HSE06 gives Ag<sub>2</sub>CdSnSe<sub>4</sub> (I-42m, No. 121) a unit-cell volume of 452.3 Å³ and a number of atoms in the cell of 16.
PBEsol gives SrLaCuSe<sub>3</sub> (P2<sub>1</sub>/m, No. 11) a unit-cell volume of 317.9 Å³ and a number of formula units Z of 2.
PBEsol predicts that Ti2AlN (R3m) has a unit-cell volume (hexagonal axes, 12 atoms) of 154.5 Å³.
SevenNet-l3i5 (machine-learned potential) predicts that LiLuNiSn (F-43m, No. 216) has a unit-cell volume of 268.2 Å³, a number of formula units Z of 4 and a volume per atom of 16.76 Å³.